DFT results

D023 Pd3In by r²SCAN, from the Fermi surface → average plasma frequency 3.26 eV
hexagonal Ho6FeBi2 (P-62m) by r²SCAN+rVV10 → compression modulus 62 GPa
trigonal NaLi2AcAs2 (P-3m1) by DFT-r2SCAN → energy above the convex hull 0.0 meV per atom, E_coh 3.36 eV/atom, density 5.25 g/cm³, ΔHf (incl. SOC) -1.114 eV/atom
orthorhombic Co2N(100) slab (Pnnm), d_slab = 8.4 Å by HISS → calculated energy band gap 0.00 eV
trigonal SnPt2SSe5 (P3m1) by vdW-DF-cx → density of electronic states g(E) within roughly 0.2 eV on either side of the Fermi level 0.141 states/eV per atom
cubic TiCuZn2 (F-43m) by DFT-r2SCAN → absorptive part of the interband relative permittivity at 3 eV 9.1, absorptive part of the interband relative permittivity at 5 eV 13
cubic ScMg3 (Pm-3m) by DFT-r2SCAN → Re(ε) at 633 nm -4.2, imaginary part of the dielectric function at 633 nm 11
Ca2Cu3Ga5 (P-4m2) by DFT-r2SCAN → plasma frequency ωp 5.29 eV, √⟨v_F²⟩ 7.91 ×10⁵ m/s, ρ0λ product 14.9 ×10⁻¹⁶ Ω m², minimum plasma energy ħω_p 2.70 eV, largest principal plasma frequency 6.19 eV, resistivity–mean free path product along the best axis 11.1 ×10⁻¹⁶ Ω m²
MgZrGa2 (P4/mmm) by DFT-r2SCAN → absorptive part of the interband relative permittivity at 0.5 eV 17, absorptive part of the interband relative permittivity at 0.75 eV 19, absorptive part of the interband relative permittivity at 1 eV 18, absorptive part of the interband relative permittivity at 1.25 eV 16, absorptive part of the interband relative permittivity at 1.5 eV 16, absorptive part of the interband relative permittivity at 2 eV 24
tetragonal Y5CoSe4 (I4/m) by DFT-r2SCAN → maximum spin moment within an atomic sphere 0.95 Bohr magnetons
tetragonal TiNi2Pd2Cu3 (P4mm) by DFT-PBEsol → V/N 12.3 Å^3/atom
rhombohedral Sr3Pd2Ag7 (R-3m) by DFT-r2SCAN → orbital-resolved DOS at EF for Sr 4d (eV⁻¹ per Sr atom) 0.67, orbital-resolved DOS at EF for Pd 4d (eV⁻¹ per Pd atom) 0.16, orbital-resolved DOS at EF for Ag 4d (eV⁻¹ per Ag atom) 0.064
tetragonal Fe5Ga2Si (I4/mmm) by DFT-r2SCAN → product of resistivity and electron mean free path along the least favourable axis 19.1 ×10⁻¹⁶ Ω m²
tetragonal Ba7Ta8O24 (I4/mmm), neutral vacant O site, O-rich by DFT-r2SCAN → defect formation enthalpy ΔHf 6.95 eV
InAl3P2SbAs (Amm2) by GFN1-xTB (tight binding) → lowest optical phonon frequency at Γ (imaginary shown as negative) -74.31 cm^-1
orthorhombic Ru2Ti3Al (Amm2) by PET-OMat-S (machine-learned potential) → V/N 15.2 Å^3/atom
double perovskite Sr2CuTeO6 by G0W0@HSE06 → G0W0/HSE06 lowest spin-allowed direct bandgap 4.69 eV, CBM exchange splitting (G0W0, HSE06 starting point) 0.00 eV, HSE06+G0W0 band gap 4.62 eV, energy separation between spin-up and spin-down valence band maxima from one-shot GW on HSE06 0.00 eV
tetragonal Ra2US6 (P4_2/nmc) by r²SCAN+rVV10 → Vzz(Ra) 15.2 ×10²¹ V/m², asymmetry parameter of the electric field gradient at Ra 0.33
orthorhombic TiBrI2 (Amm2), Ti-site Pb, 1/8 substitution by rev-vdW-DF2 → density of electronic states g(E) within roughly 0.4 eV on either side of the Fermi level 0.743 states/eV per atom
CaGa2Ge (Pnma) by DFT-r2SCAN → absorptive part of the interband relative permittivity at 3 eV 19, absorptive part of the interband relative permittivity at 5 eV 6.3
tetragonal Ti4MoIr3 (I4/mmm) by PBEsol + SOC → total e–ph coupling constant 0.44, share of the total EPC constant due to the three lowest-frequency phonon branches 35 %, superconducting transition temperature 0.49 K, Tc^aniso 0.60 K, Tc^McMillan 0.59 K, Tc^AD 0.60 K
HfVO4 (I41/a) by DFT-HSE06 → calculated Eg^dir 2.25 eV
monoclinic Ce2AlVO6 (P2_1/c) by r²SCAN+U (remark: not an altermagnet) → spin polarisation of the current along its most favourable direction 0.00 %, maximum altermagnetic spin splitting 0.00 eV, mean altermagnetic spin-splitting energy ⟨ΔE⟩ 0.000 eV
tetragonal MgCoO2 (P4/m) by r²SCAN+U → compression modulus 180 GPa